Computed values

At the r2SCAN with HSE06 band edges level, oxygen-site nitrogen in Ga$_4$TiO$_8$ in No. 12 (site 4i at 0.35 0 0.54) shows a number of unpaired electrons in the +1 charge state of 2, a number of unpaired electrons in the 0 charge state of 1 and a number of unpaired electrons in the -1 charge state of 0.00.
At the r2SCAN with HSE06 band edges level, nitrogen-site carbon in disilicon dinitride oxide (Si$_2$ON$_2$) in No. 36 shows a number of unpaired electrons in the +1 charge state of 0.00, a number of unpaired electrons in the 0 charge state of 1 and a number of unpaired electrons in the -1 charge state of 0.00.
According to r2SCAN with HSE06 band edges, N on O's site in SrZr4(PO4)6 in R-3 (site 18f at 0.0 0.18 0.09) has a number of unpaired electrons in the +1 charge state of 2, a number of unpaired electrons in the 0 charge state of 1 and a number of unpaired electrons in the -1 charge state of 0.00.
According to r2SCAN with HSE06 band edges, a lutetium-on-niobium antisite defect in scheelite lutetium orthoniobate (remark: further charges may be stable) has a number of unpaired electrons in the +1 charge state of 1, a number of unpaired electrons in the -1 charge state of 1 and a number of unpaired electrons in the -2 charge state of 0.00.
At the r2SCAN with HSE06 band edges level, barium-site lanthanum in BaPd(SO$_4$)$_2$ in No. 12 shows a number of unpaired electrons in the +1 charge state of 0.00 and a number of unpaired electrons in the 0 charge state of 1.
According to r2SCAN+rVV10 with HSE06 band edges, a magnesium vacancy defect in MgSnAsP in No. 24 has a number of unpaired electrons in the +2 charge state of 0.00, a number of unpaired electrons in the +1 charge state of 1, a number of unpaired electrons in the 0 charge state of 0.00 and a number of unpaired electrons in the -2 charge state of 0.00.
At the r2SCAN with HSE06 band edges level, sulfur-site nitrogen in Ag$_2$Al$_2$SeS$_3$ in No. 5 (site 2b at 0 0.72 0.5) shows a number of unpaired electrons in the 0 charge state of 1 and a number of unpaired electrons in the -1 charge state of 0.00.
At the r2SCAN with HSE06 band edges level, an oxygen vacancy defect in alpha-pentalithium aluminate (site 8c at 0.23 0.24 0.75) (remark: further charges may be stable) shows a number of unpaired electrons in the +2 charge state of 0.00, a number of unpaired electrons in the +1 charge state of 1 and a number of unpaired electrons in the 0 charge state of 0.00.